{"formula": "Mn6ZnSn", "sg": "#6", "xc": "r2SCAN meta-GGA", "volume of the conventional unit cell [Å³]": 125.8, "number of formula units Z": 1}
{"formula": "NaCoF4", "sg": "P21/c", "xc": "r2SCAN+U", "volume of the conventional unit cell (Z = 2) [Å³]": 149.8, "volume per atom [Å³]": 12.48}
{"formula": "NaUO3", "sg": "Pm-3m", "xc": "TM", "volume of the conventional unit cell [Å³]": 77.58, "number of formula units Z": 1, "volume per atom [Å³]": 15.52}
{"formula": "WMo3", "sg": "P4/nmm", "xc": "HSE06 hybrid DFT", "volume of the conventional unit cell [Å³]": 124.0, "number of atoms in the cell": 8}
{"formula": "Nb3V2Zn", "sg": "Cmmm", "xc": "PET-OMAD-S (machine-learned potential)", "volume of the conventional unit cell (12 atoms) [Å³]": 184.9}
{"formula": "Pd3Se2S4", "sg": "#2", "xc": "r2SCAN meta-GGA", "volume of the conventional unit cell (Z = 2) [Å³]": 406.4}
{"formula": "Pb3Zn2Sn3S8", "sg": "#8", "xc": "DFT (PBEsol)", "volume of the conventional unit cell (32 atoms) [Å³]": 725.3}
{"formula": "TiZr2Ru4Ge2Si2", "sg": "#71", "xc": "PET-OMAD-S (machine-learned potential)", "volume of the conventional unit cell (Z = 2) [Å³]": 340.7, "volume per atom [Å³]": 15.49}